DFT results

Sn2Zr3Sc (space group P-4m2) was studied in DFT-PBEsol, where its lowest Γ-point phonon frequency excluding acoustic modes (imaginary reported as negative) equals 75.99 1/cm, its phonon-induced electrical resistivity parallel to the basal plane at 300 K equals 49.71 μΩ·cm, its c-axis resistivity due to electron-phonon scattering at 300 K equals 136.7 μΩ·cm, its dimensionless electron–phonon coupling λ_el-ph equals 0.506 and its electron mean free path at 300 K equals 2.870 nm.

Within DFT-r2SCAN, a (100)-oriented surface of ZrNF (space group P2_1/c) (F-terminated, with Zr beneath, from the bulk band edges) is found to have a conduction band minimum below the vacuum level of 5.4 eV.

Within MS0, C6H12 (space group P21/c) (at 3 GPa) is found to have a calculated band gap E_g of 7.8 eV.

Within DFT-r2SCAN, Ti4ZnInP2 (space group P-6m2) is found to have a crystal density of 5.192 g/cc, an average nearest-neighbor distance of 2.512 Å, a length of lattice vector a of 3.395 Å, a c of 13.90 Å and a P-site bond length averaged over the 6 nearest neighbours of 2.391 Å.

Within r2SCAN with spin–orbit coupling, holes in Y2VO8As (space group I-4m2) is found to have a highest power factor normalised by the relaxation time at 300 K of 16 ×10¹⁰ W/(m K² s), a highest power factor normalised by the relaxation time at 600 K of 40 ×10¹⁰ W/(m K² s) and a highest power factor normalised by the relaxation time at 900 K of 52 ×10¹⁰ W/(m K² s).

Within DFT-HSE06, C6H8I4N4Pb (space group C2/c) is found to have a calculated band gap E_g of 2.3 eV.

Within DFT-PBEsol, CsKPH5 (space group Cm) is found to have a m_h* (harmonic average over directions) of 1.669 m₀.

A (0001)-oriented surface of NiMnSe2O8 (space group P-3m1) (O-terminated, with a half-occupied layer of Mn and Se beneath) was studied in r2SCAN+U, where its direction-averaged surface stress (tensile positive) equals 0.5 N/m.

thiospinel Co2NiS4 was studied in DFT-r2SCAN, where its mean Ni Bader volume equals 12.3 Å3, its mean Co Bader volume equals 8.9 Å3 and its mean S Bader volume equals 17.6 Å3.

Within DFT-HSE06, Yb2MgReO6 (space group P21/c) is found to have a calculated band gap E_g of 1.3 eV.

A (101)-oriented surface of OsNb2B2 (space group P4/mnc) was studied in DFT-r2SCAN (remark: on (101), with the saddle 0.64 eV below the gas), where its r2SCAN H2O(g) dissociative chemisorption barrier equals 0.00 eV.

Within DFT-r2SCAN, a (110)-oriented surface of filled skutterudite Os4NdP12 (terminated by a half-occupied layer of P, with Os2P2 beneath and, on the other side, terminated by a half-occupied layer of P, with P beneath) is found to have an avg. surface energy γ_s of 1.74 J m-2 and a mean tensile surface stress averaged over in-plane directions of -0.2 N/m.

Within PET-OMAD-S (machine-learned potential), Ir2SrAs2 (space group I4/mmm) is found to have an elastic constant C44 of 7.75 GPa and a Hill-averaged Poisson ratio of 0.358.

Within DFT-HSE06, BaGeO2(OH)2 (space group Cc) is found to have a calculated minimum vertical gap between the valence and conduction bands of 5.90 eV and a calculated energy gap including spin-orbit interaction of 5.86 eV.

Within r2SCAN with spin–orbit coupling, holes in NbS2Br2 (space group P-1) is found to have a highest power factor normalised by the relaxation time at 300 K of 11 ×10¹⁰ W/(m K² s), a highest power factor normalised by the relaxation time at 600 K of 14 ×10¹⁰ W/(m K² s) and a highest power factor normalised by the relaxation time at 900 K of 12 ×10¹⁰ W/(m K² s).

In2CdGeN4 (space group I-42m) was studied in AMSET (on HSE06's bands), where its photodiode electron mobility μ_n equals 1818.5 cm2/V·s and its photodiode hole mobility μ_h equals 70.5 cm2/V·s.